Hg2SSe [R3m] by DFT-LDA => volume of the conventional unit cell (hexagonal axes) 318.3 Å³, number of formula units Z 3
Ga5P2As2Sb [I-4m2] by DFT (PBEsol) => volume of the conventional unit cell 453.4 Å³, number of formula units Z 2
Ca3MgO4 [Pm-3m] by DFT (PBE) => volume of the conventional unit cell 105.2 Å³, number of formula units Z 1
MnRhAl2 [I4/mmm] by r2SCAN meta-GGA => volume of the conventional unit cell (8 atoms) 109.2 Å³